Within r2SCAN+rVV10, C18H24N10O12Zn (P-1) is found to have a unit cell volume (65 atoms) of 579.1 Å³.

Within DFT-r2SCAN, lithium thallium neptunium fluoride (Li2Tl3NpF9) (P-3m1) is found to have a unit cell volume (Z = 1) of 232.8 Å³.

Within MACE-MPA-0 (machine-learned potential), Pb2Si3C4Ge (I-4m2) (remark: doubtful: it relaxed to a cell whose proportions differ from the given one's by over 8%) is found to have a unit cell volume of 313.3 Å³ and a number of formula units Z of 2.

Within r2SCAN+D3(BJ), Hf2ZrSe4Te2 (Cm) is found to have a unit cell volume of 491.5 Å³ and a number of atoms in the cell of 18.

the Ni-Pt compound Ni2Pt (P-1) was studied in DFT-r2SCAN, where its unit cell volume (12 atoms) equals 147.8 Å³ and its volume per atom equals 12.32 Å³.

Within DFT (LDA), CaAsS3 (R-3) is found to have a unit cell volume (hexagonal axes) of 689.7 Å³ and a number of formula units Z of 6.

Within DFT-r2SCAN, lanthanum ruthenium tin silicide (LaRuSnSi) (P21/m) is found to have a unit cell volume of 173.9 Å³ and a number of atoms in the cell of 8.

manganese osmium carbide (Mn2OsC2) (P4/mbm) was studied in DFT-PBE, where its unit cell volume equals 99.20 Å³, its number of formula units Z equals 2 and its volume per atom equals 9.920 Å³.